First-principles data

Q: What does DFT-r2SCAN give for Y2Ta4Al3C3 [C2/c]?
A: The magnetic moment is 0.73 μB per formula unit.

Q: What does DFT-PBE give for Cl6Cs2GdNa [Fm-3m]?
A: The magnetic moment is 7.0 μB per formula unit.

Q: What does DFT-r2SCAN give for Mg3VRhO6 [R-3c] (remark: another spin order may be lower)?
A: The magnetic moment is 2.00 μB per formula unit.

Q: What does DFT-r2SCAN give for Hf8N5 [P-4m2]?
A: The magnetic moment is 0.00 μB per formula unit.

Task: estimate the DFT-r2SCAN result for OTa [Pm-3m].
Answer: magnetic moment 0.00 μB per formula unit

Q: What does DFT-r2SCAN give for Eu3SiO6 [Cmc21]?
A: The magnetic moment is 19.0 μB per formula unit.

Task: estimate the DFT-r2SCAN result for K2ZnSiTe4 [C2/c].
Answer: magnetic moment 0.00 μB per formula unit

Task: estimate the r2SCAN+rVV10 result for Ba2Bi2OSr2 [I4/mmm].
Answer: magnetic moment 0.00 μB per formula unit

Q: What does DFT-HSE06 give for Rb2SrZnBi2 [R-3m]?
A: The magnetic moment is 0.00 μB per formula unit.

Task: estimate the DFT-r2SCAN result for Ta2Mn [I4/mmm].
Answer: magnetic moment 0.00 μB per formula unit

Task: estimate the DFT-r2SCAN result for CeCoSi3 [I4mm].
Answer: magnetic moment 0.00 μB per formula unit

Q: What does DFT-r2SCAN give for Cu5Pt3 [P6_3/mmc]?
A: The magnetic moment is 0.00 μB per formula unit.

Q: What does DFT-r2SCAN give for Cd5In2Sn5O18 [P21/m]?
A: The magnetic moment is 0.00 μB per formula unit.

Q: What does DFT-r2SCAN give for CoPt2 [R-3m]?
A: The magnetic moment is 0.00 μB per formula unit.

Task: estimate the DFT-r2SCAN result for ScZr2Ni [Cmcm].
Answer: magnetic moment 0.00 μB per formula unit

Task: estimate the DFT-r2SCAN result for Cd2CuInSe4 [Cm].
Answer: magnetic moment 0.00 μB per formula unit